First-principles data

We ran r2SCAN meta-GGA on La2O12Rb3V3 (C2/c) and found that its unit cell volume (80 atoms) is 1328 Å³ and its volume per atom is 16.60 Å³.
When CeP2Re4 (Cmmm) is calculated with DFT (PBE), the unit cell volume (Z = 2) is 226.7 Å³ and the volume per atom is 16.19 Å³.
When Mo2SSe3 (P-6m2) is calculated with PET-OMat-S+D3(BJ) (machine-learned potential), the unit cell volume is 229.8 Å³ and the number of formula units Z is 2.
When CuKS (Cmcm) is calculated with PET-MAD-S 1.6 (machine-learned potential), the unit cell volume is 258.5 Å³ and the number of formula units Z is 4.
When OZr2 (P-3m1) is calculated with N12, the unit cell volume (Z = 1) is 47.24 Å³.
We ran DFT (PBE) on RhSn2 (I4/mcm) and found that its unit cell volume (12 atoms) is 243.0 Å³.
We ran DFT (PBE) on F6NiRb2 (Fm-3m) and found that its unit cell volume (Z = 4) is 642.3 Å³.
We ran EAM (force field) on FeNi6Pd2 (C2/m) and found that its unit cell volume is 215.6 Å³ and its number of atoms in the cell is 18.
When Hg2MgSe3 (P-3m1) is calculated with r2SCAN meta-GGA, the unit cell volume is 137.1 Å³ and the number of atoms in the cell is 6.
We ran DFT (PBE) on Sn3Si (R3m) and found that its unit cell volume (hexagonal axes) is 387.0 Å³ and its number of formula units Z is 3.
When Rb3Sc3ZrSe8 (R-3m) is calculated with r2SCAN+rVV10, the unit cell volume (hexagonal axes, Z = 3) is 1279 Å³ and the volume per atom is 28.42 Å³.
When Br4PuRb2 (C2/m) is calculated with r2SCAN+rVV10, the unit cell volume is 496.9 Å³, the number of formula units Z is 2 and the volume per atom is 35.49 Å³.
We ran rev-vdW-DF2 on TlHgFCl2 (P21/m) and found that its unit cell volume (10 atoms) is 257.1 Å³ and its volume per atom is 25.71 Å³.
When CsF5FePd (Imma) is calculated with PBE+U, the unit cell volume (32 atoms) is 567.0 Å³.
We ran r2SCAN meta-GGA on Co5Ta3 (Cmmm) and found that its unit cell volume (Z = 2) is 206.6 Å³.
We ran DFT (PBE) on C2CuInO6 (R-3) and found that its unit cell volume (hexagonal axes, 30 atoms) is 328.3 Å³.
We ran r2SCAN meta-GGA on AlCdCuS3 (Cm) and found that its unit cell volume (12 atoms) is 245.5 Å³.
We ran HSEsol on CuK3S2 (Ibam) and found that its unit cell volume (24 atoms) is 719.0 Å³ and its volume per atom is 29.96 Å³.
We ran DFT-LDA on As3GaIn3P (Pmm2) and found that its unit cell volume (8 atoms) is 204.7 Å³ and its volume per atom is 25.59 Å³.
We ran SevenNet-0 (machine-learned potential) on ordered ScAl0.5In0.5 (Fm-3m) and found that its unit cell volume is 338.4 Å³ and its number of atoms in the cell is 16.
We ran rev-vdW-DF2 on SnPtS4 (P2/m) and found that its unit cell volume is 125.5 Å³, its number of formula units Z is 1 and its volume per atom is 20.91 Å³.
We ran r2SCAN meta-GGA on AsKLi2 (R-3m) and found that its unit cell volume (hexagonal axes) is 282.2 Å³ and its number of atoms in the cell is 12.
We ran HSE06 hybrid DFT on O8ScSr2Y3 (Pmn21) and found that its unit cell volume is 391.4 Å³ and its number of atoms in the cell is 28.
We ran PET-OMat-S (machine-learned potential) on Cu6GeIn (P4/mmm) and found that its unit cell volume (Z = 1) is 108.1 Å³.